| crystal | space group | functional | result |
|---|---|---|---|
| rhombohedral Na₂TlPuI₆ | R3 | r²SCAN+rVV10 | energy offset ΔE to the next same-spin valence band 0.13 eV; energy distance to the opposite-spin VBM 0.50 eV |
| trigonal BaPdIrO₆ | P312 | r2SCAN | energy offset ΔE to the next same-spin valence band 0.13 eV |
| Cs3Pm3PuS8 | R-3m | r²SCAN+rVV10 | energy offset ΔE to the next same-spin valence band 0.00 eV |
| Li2NiW2O8 | P-1 | r²SCAN+U | energy offset ΔE to the next same-spin valence band 0.10 eV |
| Bi2MnSe4 | Fd-3m | r²SCAN+rVV10 | energy offset ΔE to the next same-spin valence band 0.00 eV |
| triclinic BiMn₂SnO₆ | P1 | r²SCAN+U | energy offset ΔE to the next same-spin valence band 0.08 eV |
| monoclinic K₃Pa₂PuSe₆ | C2/m | r²SCAN+rVV10 | energy offset ΔE to the next same-spin valence band 0.00 eV |
| K3RuCl2F6 | P-3m1 | r2SCAN | energy offset ΔE to the next same-spin valence band 0.00 eV |
| orthorhombic Cs₂NaGdSb₂ | Ibam | r²SCAN+rVV10 | energy offset ΔE to the next same-spin valence band 0.14 eV |
| orthorhombic CaVO₃ | - | r²SCAN+U | energy offset ΔE to the next same-spin valence band 0.00 eV |